First-principles data

chalcopyrite MgP₂Si in I4̄2d was studied in r2SCAN, where its volume of the unit cell equals 333.6 Å³ and its number of formula units Z equals 4.
Within PBEsol, 1T-Te₂V in P3̄m1 is found to have a volume of the unit cell of 70.95 Å³ and a number of atoms in the cell of 3.